GW (G0W0 from r2SCAN) gives MnSnF$_{6}$ (manganese tin fluoride) (space group R-3) a calculated min. direct gap of 5.61 eV, a calculated band-gap energy (incl. SOC) of 5.62 eV, a quasiparticle weight at the valence band maximum of 0.75 and a quasiparticle renormalization factor Z at the CBM of 0.85.
When CdTe (F-43m) is measured, the band gap is 1.45 eV (bulk). When CdTe (β, F-43m) is measured, the band gap is 1.44 eV (300 K). HSE06 hybrid DFT gives CdTe (cadmium telluride) (space group P4$_{2}$/mnm) a calculated min. direct gap of 1.69 eV, a calculated band-gap energy (incl. SOC) of 1.39 eV and a calculated SOC-corrected minimum direct gap of 1.39 eV.
HSE06 hybrid DFT predicts that Sn$_{3}$Se$_{2}$Cl$_{2}$ (space group C2/m) has a calculated min. direct gap of 1.45 eV, a calculated band-gap energy (incl. SOC) of 0.93 eV and a calculated SOC-corrected minimum direct gap of 1.36 eV.
HSE06 hybrid DFT gives UAg$_{3}$Br$_{2}$F$_{6}$ (space group C2/m) a calculated min. direct gap of 2.94 eV.
HSE06 hybrid DFT gives C$_{10}$H$_{9}$F$_{2}$N$_{3}$O (space group P-1) a calculated min. direct gap of 4.61 eV and a calculated band-gap energy (incl. SOC) of 4.61 eV.
In the lab, Co2Ge3Te3 (R-3) shows a band gap of 0.77 eV (n-type). HSE06 hybrid DFT gives skutterudite Co2Ge3Te3 (space group R-3) a calculated min. direct gap of 1.16 eV, a calculated band-gap energy (incl. SOC) of 1.08 eV and a calculated SOC-corrected minimum direct gap of 1.12 eV.
HSE06 hybrid DFT predicts that C10H14N2O4Se (space group P21) has a calculated min. direct gap of 4.09 eV and a calculated band-gap energy (incl. SOC) of 4.03 eV.
HSE06 hybrid DFT predicts that Ca$_{5}$Ge$_{2}$As$_{6}$ (space group Pbam) has a calculated min. direct gap of 0.53 eV, a calculated band-gap energy (incl. SOC) of 0.44 eV and a calculated SOC-corrected minimum direct gap of 0.47 eV.
HSE06 hybrid DFT gives C$_{17}$H$_{16}$N$_{2}$ (space group P-1) a calculated min. direct gap of 3.65 eV and a calculated band-gap energy (incl. SOC) of 3.58 eV.
HSE06 hybrid DFT predicts that Ca$_{4}$Bi$_{2}$O (calcium bismuth oxide) (space group Pnma) has a calculated min. direct gap of 1.15 eV.
r2SCAN+rVV10 gives Ba$_{2}$SmInS$_{5}$ (barium samarium indium sulfide) (space group Cmc2$_{1}$) (remark: 4f levels left out) a calculated min. direct gap of 2.05 eV.
Experimentally, CaSiO3 (P21/c) has a density of 2.92 g/cm³ (β' (para-wollastonite)). r2SCAN0 predicts that wollastonite-2M (CaSiO$_{3}$) has a calculated min. direct gap of 7.88 eV, a ρ of 2.95 g/cm^3 and an E$_{hull}$ (compound itself excluded from the hull) of -29 meV per atom.